We ran r²SCAN+U on a (0 1 1)-oriented surface of NiGa2O4 (nickel gallium oxide) in Imma (terminated by a half-occupied layer of Ni2Ga, with O beneath, from the bulk band edges) and found that its CBM depth below vacuum is 3.03 eV.